Calculated properties

Formula, Space group, Method, Result
monoclinic Fe₂Cu₂TeO₆, C2/m, DFT-HSE06, cell volume 259.5 Å³; number of atoms in the cell 22
orthorhombic In₂TeS, Fmmm, PET-MAD-S 1.6 (machine-learned potential), cell volume 958.5 Å³; number of atoms in the cell 32; volume per atom 29.95 Å³
monoclinic Pb₅Mg₂S₅Se₂, Cm, PET-MAD-S 1.6 (machine-learned potential), cell volume 698.9 Å³; number of atoms in the cell 28
tetragonal SnTaPb₂O₆, P4/mmm, PET-OMAD-S (machine-learned potential), cell volume (Z = 1) 135.8 Å³
Bi2O2Se, C2/c, DFT-PBEsol, cell volume (20 atoms) 386.7 Å³
hexagonal SnSr₂Na₄As₄, P6₃cm, r2SCAN+rVV10, cell volume (66 atoms) 1844 Å³; volume per atom 27.94 Å³
Y2CuIn, Fm-3m, DFT (LDA), cell volume (16 atoms) 358.0 Å³
trigonal GaInAs₂, P3m1, DFT-PBE, cell volume 106.7 Å³; number of atoms in the cell 4